crystal	symmetry	case	functional	remark	result	expt.
Ti7Sn4	P63/mmc	-	r2SCAN	the magnetic order is undecided	magnetization M 0.05 Bohr magnetons per atom	-
Li3NbO4	I-42m	-	r2SCAN+D3(BJ)	-	conduction-band effective mass 2.72 m₀	-
Ba$_{2}$Au$_{7}$Ga	P$\bar{4}$m2	-	r2SCAN	-	Ga 4p electron count per atom (filled states) 2.4; Ga 4p-band center vs. E$_{F}$ (occupied states) -2.98 eV	-
Ba$_{3}$Ag$_{2}$Al$_{4}$	C2/m	-	r2SCAN	metallic, and in good metals electrons carry most of the heat	Pugh's ratio B/G 2.18; P-wave velocity V$_{P}$ 3.59 km s⁻¹; transverse elastic wave velocity v$_{t}$ 1.91 km s⁻¹; mean acoustic wave velocity 2.14 km s⁻¹; characteristic Debye temperature Θ 205 K; glass limit of κ$_{lat}$ 0.43 W/m-K	-
K4MnNp3O12	Im-3m	-	r2SCAN	-	energy above the hull (EAH) 23 meV atom⁻¹; E$_{coh}$ 5.44 eV per atom; D$_{calc}$ 6.22 g cm⁻³; formation energy with SOC -2.785 eV per atom	-
HfSeH2	Pmn21	-	PBEsol	-	formation energy from the elements -0.83 eV per atom	-
Sc8Fe2Ga	C2/m	-	r2SCAN	-	ρλ product along the least favorable axis 56.0 ×10⁻¹⁶ Ω m²	-
ZnGaON	Pca2$_{1}$	$\mathrm{V_{O}}$	r2SCAN with HSE06 band edges	further charges may be stable	E$_{ZPL}$ (hole capture, initial charge +1) 1.35 eV; lattice relaxation energy for hole capture by the +1 charge state 0.96 eV; average phonon energy ⟨ħω⟩ for hole trapping at a defect of charge +1 30 meV; lower limit on the Huang–Rhys factor for hole capture by a center of charge +1 32.1; classical activation barrier to radiationless hole capture at a centre of charge +1 0.04 eV	-
SrCrF4	C2/c	-	r2SCAN+U	-	modulus of rigidity (G) 21.7 GPa; Young's modulus of elasticity 57.6 GPa; Poisson's ratio 0.33; D$_{calc}$ 4.06 g cm⁻³; B 53.4 GPa; universal anisotropy index (5G_V/G$_{R}$ + K$_{V}$/K$_{R}$ − 6) 2.6	SrCrF4 (I-4c2): density = 4.07 g/cm³ (X-ray density, X-ray diffraction)
manganese monotelluride	P4$_{2}$/mnm	-	LDA	not the ground state	magnetization M 2.47 Bohr magnetons per atom	-
ScRhNi$_{4}$	F$\bar{4}$3m	-	LDA	-	density of states within about 0.4 eV of the Fermi energy 1.661 states/eV per atom; DOS spin polarization near E$_{F}$ -7.50 %; highest spin moment of any atom 0.122 μ_B	-
2D heterostructure Mg(OH)$_{2}$/In2Se3-tet	-	-	r2SCAN+rVV10 with HSE06 band edges	-	conduction band offset E$_{c}$(top layer) − E$_{c}$(bottom layer) 3.02 eV	-
MgZnZr$_{6}$O$_{2}$	Fm$\bar{3}$m	-	HSE06	-	density of states within about 0.4 eV of the Fermi energy 0.729 states/eV per atom; maximum zone-centre phonon frequency ω$_{max}$ of the modelled cell 480.3 1/cm	-
Ca3Al2Sb4	Pnnm	-	r2SCAN+rVV10	-	aluminum electric field gradient (V$_{zz}$) -0.78 ×10²¹ V/m²; Al quadrupolar asymmetry parameter η$_{Q}$ 0.58; absolute value of the nuclear quadrupole coupling constant of aluminum 2.77 MHz; highest pure quadrupole resonance frequency of aluminum 0.787 MHz	-
BaHgSe$_{2}$	Pmc2$_{1}$	$\mathrm{Li_{Hg}}$, 2b position, fractional coordinates 0.5, 0.14, 0.51, optimal growth conditions for forming the defect	r2SCAN+rVV10 with HSE06 band edges	-	energy of defect formation with the Fermi level at the gap centre 0.43 eV	-
AuSiTe	C2/m	-	r2SCAN+rVV10	-	⟨V$_{Bader}$⟩(Au) 25.6 Å^3; ⟨V$_{Bader}$⟩(Si) 14.3 Å^3; ⟨V$_{Bader}$⟩(Te) 32.5 Å^3	-
Sb6O5F8	P1	-	r2SCAN+rVV10	-	distance between the nearest antimony and fluorine atoms 1.93 Å; distance between the nearest antimony and oxygen atoms 1.94 Å	-
Na2Te	Fm-3m	-	r2SCAN+rVV10	-	distance between the nearest sodium and tellurium atoms 3.13 Å	-
CuWO$_{3}$F$_{2}$	P2$_{1}$/m	T = 600 K	r2SCAN	-	phonon frequency below which 50% of the heat is carried 75 1/cm; phonon frequency below which 90% of the heat is carried 732 1/cm	-
BaCa$_{2}$(AsO$_{4}$)$_{2}$	R$\bar{3}$	-	r2SCAN	-	modulus of rigidity (G) 38 GPa; Young's modulus of elasticity 99 GPa	-
RuRhGaSn	F$\bar{4}$3m	-	r2SCAN	-	formation energy from the elements -0.35 eV per atom	-
Ga(IO3)3	P63	at 300 K	r2SCAN	-	phonon frequency below which 50% of the heat is carried 35 1/cm; phonon frequency below which 90% of the heat is carried 92 1/cm	-
TlAsO$_{3}$	R$\bar{3}$	-	r2SCAN+rVV10	-	distance between the nearest arsenic and oxygen atoms 1.84 Å; distance between the nearest thallium and oxygen atoms 2.48 Å	-
BNH$_{5}$Br	Cmc2$_{1}$	-	HSE06+BSE	-	ground-state direct-exciton binding energy 1.616 eV; lowest bright exciton energy 5.009 eV; absorption edge at α = 10 μm⁻¹ 5.378 eV; 589 nm reflectivity 8.382 %; refractive index n (λ = 589 nm) 1.815	-